Computed values

A 2D form of InGaS2 (2L, θ = 180°, S-over-hollow registry) was studied in PBE+D3(BJ), where its binding energy of the two layers equals 0.283 J/m².
A 2D form of SnS2 (tin(IV) sulfide) (parallel-stacked bilayer with S directly above non-interfacial S) was studied in SevenNet-0+D3(BJ) (machine-learned potential), where its binding energy of the two layers equals 0.260 J/m².
Within SevenNet-0+D3(BJ) (machine-learned potential), a 2D form of WSSe (2L, θ = 180°, S-over-hollow registry) is found to have a binding energy of the two layers of 0.554 J/m².